{"formula": "lithium lutetium oxide (LiLu3O5)", "sg": "C2, No. 5", "xc": "HSE06", "total magnetic moment [μB/formula unit]": 0.00}
{"formula": "lithium vanadium nitride (LiVN2)", "sg": "Pna2_1, No. 33", "xc": "r2SCAN", "total magnetic moment [μB/formula unit]": 0.00}
{"formula": "lanthanum iron aluminum oxide (La2FeAlO6)", "sg": "P4/mmm, No. 123", "xc": "PBEsol", "remark": "doubtful; another spin order may be lower", "total magnetic moment [μB/formula unit]": 2.31}
{"formula": "Ga2NiS2Se2", "sg": "C2, No. 5", "xc": "PBEsol", "remark": "another spin order may be lower", "total magnetic moment [μB/formula unit]": 1.88}
{"formula": "GaAlCo4Fe2C2", "sg": "I4/mmm, No. 139", "xc": "r2SCAN", "remark": "another spin order may be lower", "total magnetic moment [μB/formula unit]": 7.94}
{"formula": "WLaCaLiO6", "sg": "P2_1, No. 4", "xc": "r2SCAN", "total magnetic moment [μB/formula unit]": 0.00}
{"formula": "yttrium magnesium oxide (YMg2O3)", "sg": "Immm, No. 71", "xc": "r2SCAN", "total magnetic moment [μB/formula unit]": 0.00}
{"formula": "Ta2Fe2Te5Se", "sg": "Pm, No. 6", "xc": "rev-vdW-DF2", "remark": "another spin order may be lower", "total magnetic moment [μB/formula unit]": 4.03}
{"formula": "calcium magnesium telluride (CaMg3Te4)", "sg": "R-3m, No. 166", "xc": "r2SCAN+rVV10", "total magnetic moment [μB/formula unit]": 0.00}
{"formula": "chromium cobalt palladium nitride (CrCo2PdN)", "sg": "P4/mmm, No. 123", "xc": "M06-SX", "remark": "another spin order may be lower", "total magnetic moment [μB/formula unit]": 6.81}
{"formula": "KSiO4H3", "sg": "R3, No. 146", "xc": "r2SCAN+rVV10", "total magnetic moment [μB/formula unit]": 0.00}
{"formula": "Ba2SrMnS6", "sg": "Fm-3m", "xc": "PBEsol", "remark": "another spin order may be lower", "total magnetic moment [μB/formula unit]": 3.29}
{"formula": "half-Heusler BiAuYb", "xc": "r2SCAN+rVV10", "total magnetic moment [μB/formula unit]": 0.00}
{"formula": "CuAs2Cl", "sg": "C2/m, No. 12", "xc": "r2SCAN", "total magnetic moment [μB/formula unit]": 0.00}
{"formula": "Ir3Pt2Tl2KTe10", "sg": "C2/m, No. 12", "xc": "r2SCAN", "total magnetic moment [μB/formula unit]": 0.00}
{"formula": "NaLiMn2Cl6", "sg": "R3", "xc": "WC", "remark": "another spin order may be lower", "total magnetic moment [μB/formula unit]": 10.0}
{"formula": "strontium selenide (SrSe2)", "sg": "P6_3/mmc, No. 194", "xc": "optB86b-vdW", "total magnetic moment [μB/formula unit]": 0.00}
{"formula": "MnFe4", "sg": "I4/mmm", "xc": "PBEsol+SOC", "remark": "another spin order may be lower", "total magnetic moment [μB/formula unit]": 9.33}
{"formula": "Rb2MoF6", "sg": "I4/m", "xc": "r2SCAN+U", "remark": "the magnetic order is undecided", "total magnetic moment [μB/formula unit]": 2.00}
{"formula": "Co3Be4B3", "sg": "P63mc", "xc": "PBE", "total magnetic moment [μB/formula unit]": 0.00}
{"formula": "monoclinic yttrium sesquioxide", "sg": "C2/m, No. 12", "xc": "r2SCAN", "total magnetic moment [μB/formula unit]": 0.00}
{"formula": "VPdPt", "sg": "Cmcm", "xc": "r2SCAN", "total magnetic moment [μB/formula unit]": 0.00}
{"formula": "scandium hafnium silicide (ScHfSi2)", "sg": "Amm2, No. 38", "xc": "r2SCAN", "total magnetic moment [μB/formula unit]": 0.00}
{"formula": "V3S3SeTe2", "sg": "Cm, No. 8", "xc": "r2SCAN+D3(BJ)", "remark": "another spin order may be lower", "total magnetic moment [μB/formula unit]": 2.99}
{"formula": "Ni2LaGeAs", "sg": "I4mm, No. 107", "xc": "r2SCAN", "total magnetic moment [μB/formula unit]": 0.00}
{"formula": "RbKPaCl6", "sg": "P-31c", "xc": "r2SCAN+rVV10", "total magnetic moment [μB/formula unit]": 1.00}
{"formula": "V-Mn-Al compound V2Mn3Al", "sg": "Cmmm, No. 65", "xc": "r2SCAN", "total magnetic moment [μB/formula unit]": 4.05}
{"formula": "RbMnVF6", "sg": "Imma", "xc": "PBE+U", "total magnetic moment [μB/formula unit]": 0.00}
{"formula": "hafnium tungsten chromium phosphide (Hf9WCr3P)", "sg": "P6_3/mmc, No. 194", "xc": "PBE", "total magnetic moment [μB/formula unit]": 0.00}
{"formula": "lead zirconium ruthenium oxide (Pb2ZrRuO6)", "sg": "R3m, No. 160", "xc": "LAK", "remark": "another spin order may be lower", "total magnetic moment [μB/formula unit]": 2.0}
{"formula": "tin vanadium sulfide (SnVS2)", "sg": "P6_3/mmc, No. 194", "xc": "r2SCAN", "total magnetic moment [μB/formula unit]": 0.00}
{"formula": "tin vanadium chloride (SnVCl6)", "sg": "P-31c, No. 163", "xc": "r2SCAN+U+rVV10", "total magnetic moment [μB/formula unit]": 0.00}